At the r2SCAN with HSE06 band edges level, an Y vacancy defect (Vac_Y) in LaY7O12 (lanthanum yttrium oxide) (space group C2/c, monoclinic) (Wyckoff site 4e at 0, 0.72, 0.25, growth conditions giving the lowest defect formation energy) (remark: further charges may be stable) shows a ΔEf(q = +3) with the Fermi energy at the VBM of 3.29 eV, a ΔEf(q = +2) with the Fermi energy at the VBM of 3.84 eV, a ΔEf(q = +1) with the Fermi energy at the VBM of 4.62 eV, a ΔEf(q = 0) with the Fermi energy at the VBM of 5.78 eV, a ΔEf(q = -1) with the Fermi energy at the VBM of 7.31 eV and a ΔEf(q = -2) with the Fermi energy at the VBM of 8.79 eV.
At the r2SCAN with HSE06 band edges level, F on O's site in Y2SiO5 (space group P21/c) (site 4e at 0.11 0.12 0.94, in the growth that favours it most) (remark: further charges may be stable) shows a ΔEf(q = +1) with the Fermi energy at the VBM of -3.69 eV, a ΔEf(q = 0) with the Fermi energy at the VBM of 1.87 eV and a ΔEf(q = -1) with the Fermi energy at the VBM of 8.55 eV.
According to r2SCAN with HSE06 band edges, an Al vacancy defect (Vac_Al) in barium aluminum borate difluoride (space group P-62c, hexagonal) (at the chemical potential limit most favorable to the defect) has a ΔEf(q = -3) with the Fermi energy at the VBM of 14.31 eV.
At the r2SCAN with HSE06 band edges level, an Al-on-Ge antisite (Al_Ge) in ZnAl2GeN4 (space group I-42m, tetragonal) (Δμ from equilibrium with the host's decomposition products) shows a ΔEf(q = +1) with the Fermi energy at the VBM of 2.30 eV, a ΔEf(q = 0) with the Fermi energy at the VBM of 2.26 eV and a ΔEf(q = -1) with the Fermi energy at the VBM of 3.08 eV.
At the r2SCAN with HSE06 band edges level, Se-site N (N_Se) in Mg6SeS5 (space group C2/m, monoclinic) (at the chemical potential limit most favorable to the defect) (remark: further charges may be stable) shows a ΔEf(q = 0) with the Fermi energy at the VBM of 2.27 eV and a ΔEf(q = -1) with the Fermi energy at the VBM of 2.86 eV.
At the r2SCAN with HSE06 band edges level, a P vacancy defect (Vac_P) in magnesium silicon diphosphide (space group Pna21, orthorhombic) (4a site, fractional coordinates 0.1, 0.15, 0.4, growth limit where the defect forms most readily) (remark: further charges may be stable) shows a ΔEf(q = +3) with the Fermi energy at the VBM of 0.73 eV, a ΔEf(q = +2) with the Fermi energy at the VBM of 1.15 eV, a ΔEf(q = +1) with the Fermi energy at the VBM of 1.65 eV, a ΔEf(q = 0) with the Fermi energy at the VBM of 2.83 eV and a ΔEf(q = -1) with the Fermi energy at the VBM of 4.41 eV.
According to r2SCAN with HSE06 band edges, Ag on Cu's site in AgCuAl2O4 (space group P-6m2) (in the growth that favours it most) has a ΔEf(q = 0) with the Fermi energy at the VBM of 0.21 eV.
At the r2SCAN with HSE06 band edges level, an Al-on-B antisite (Al_B) in CaAlO(BO3) (space group Ccc2, orthorhombic) (at the chemical potential limit most favorable to the defect) shows a ΔEf(q = +2) with the Fermi energy at the VBM of 0.56 eV, a ΔEf(q = 0) with the Fermi energy at the VBM of 1.61 eV, a ΔEf(q = -1) with the Fermi energy at the VBM of 7.90 eV and a ΔEf(q = -2) with the Fermi energy at the VBM of 14.58 eV.
At the r2SCAN with HSE06 band edges level, interstitial K in KSnO(PO4) (space group Pna21) (in the growth that favours it most) (remark: further charges may be stable) shows a ΔEf(q = +1) with the Fermi energy at the VBM of -2.82 eV.
At the r2SCAN with HSE06 band edges level, Cs-site Ba (Ba_Cs) in CsRb2CdH5 (cesium rubidium cadmium hydride) (space group I4/mcm, tetragonal) (Δμ from equilibrium with the host's decomposition products) shows a ΔEf(q = +1) with the Fermi energy at the VBM of -1.59 eV, a ΔEf(q = 0) with the Fermi energy at the VBM of 1.85 eV and a ΔEf(q = -1) with the Fermi energy at the VBM of 6.02 eV.
According to r2SCAN with HSE06 band edges, O-site F (F_O) in Ge3O4 (space group P42/mbc, tetragonal) (Wyckoff site 8g, x = 0.33, y = 0.83, z = 0.25, growth conditions minimizing the defect's E_form) has a ΔEf(q = +1) with the Fermi energy at the VBM of -0.63 eV, a ΔEf(q = 0) with the Fermi energy at the VBM of 1.66 eV and a ΔEf(q = -1) with the Fermi energy at the VBM of 3.34 eV.
According to r2SCAN+rVV10 with HSE06 band edges, La on Ba's site in BaB2Se4 (space group Cc) (in the growth that favours it most) (remark: further charges may be stable) has a ΔEf(q = +1) with the Fermi energy at the VBM of 0.00 eV.